First-principles data

1. MgTi0.125Ge0.875O3 [R-3], configurationally random alloy: r²SCAN formation energy -2.45 eV atom⁻¹
2. NdCuSb2 [P4/nmm]: r²SCAN formation energy -0.77 eV atom⁻¹
3. Cu3In2Bi [Amm2]: SevenNet-0 (machine-learned potential) formation energy 0.14 eV atom⁻¹
4. NiCuZnAl [F-43m]: r²SCAN formation energy -0.33 eV atom⁻¹